First-principles data

Formula & Symmetry & Functional & Result & measured \\
\hline
Zr$_{4}$IrGa & I422 & r2SCAN & E$_{hull}$ 53 meV per atom; cohesive energy of the solid 6.05 eV/atom; total DOS at the Fermi energy 0.72 per eV per atom; band value of the electronic specific heat coefficient 10.14 mJ/(mol K²); theoretical density 8.65 g/cm3; formation energy E$_{f}$ calculated with spin–orbit coupling (SOC) -0.594 eV/atom & - \\
LaYIn & I4mm & r2SCAN & E$_{hull}$ 86 meV per atom; cohesive energy of the solid 3.90 eV/atom; total DOS at the Fermi energy 0.58 per eV per atom; band value of the electronic specific heat coefficient 4.11 mJ/(mol K²); theoretical density 5.98 g/cm3 & - \\
NiAs-type NiBi & P63/mmc & r2SCAN & E$_{hull}$ 24 meV per atom; cohesive energy of the solid 3.44 eV/atom; total DOS at the Fermi energy 0.63 per eV per atom; band value of the electronic specific heat coefficient 2.94 mJ/(mol K²); theoretical density 11.56 g/cm3; formation energy E$_{f}$ calculated with spin–orbit coupling (SOC) 0.085 eV/atom & formation enthalpy -7.8 kJ/mol \\
Ba$_{7}$La & Fm$\bar{3}$m & r2SCAN & E$_{hull}$ 79 meV per atom; cohesive energy of the solid 2.19 eV/atom; total DOS at the Fermi energy 0.97 per eV per atom; band value of the electronic specific heat coefficient 18.40 mJ/(mol K²); theoretical density 3.71 g/cm3 & - \\
Y$_{3}$VCo$_{8}$ & R3m & r2SCAN & E$_{hull}$ 85 meV per atom; cohesive energy of the solid 4.63 eV/atom; total DOS at the Fermi energy 0.91 per eV per atom; band value of the electronic specific heat coefficient 25.7 mJ/(mol K²); theoretical density 7.30 g/cm3 & - \\
LuAcSe$_{2}$ & R$\bar{3}$m & r2SCAN+rVV10 & E$_{hull}$ 6 meV per atom; cohesive energy of the solid 5.45 eV/atom; total DOS at the Fermi energy 0.33 per eV per atom; band value of the electronic specific heat coefficient 3.08 mJ/(mol K²); theoretical density 8.84 g/cm3; formation energy E$_{f}$ calculated with spin–orbit coupling (SOC) -1.981 eV/atom & - \\
SrCa3Mg & Pm-3m & r2SCAN & E$_{hull}$ 80 meV per atom; cohesive energy of the solid 1.91 eV/atom; total DOS at the Fermi energy 0.99 per eV per atom; band value of the electronic specific heat coefficient 11.60 mJ/(mol K²); theoretical density 1.88 g/cm3 & - \\
La2Co12As7 & P-6 & r2SCAN & E$_{hull}$ 97 meV per atom; cohesive energy of the solid 4.38 eV/atom; total DOS at the Fermi energy 0.44 per eV per atom; band value of the electronic specific heat coefficient 22.1 mJ/(mol K²); theoretical density 8.51 g/cm3 & - \\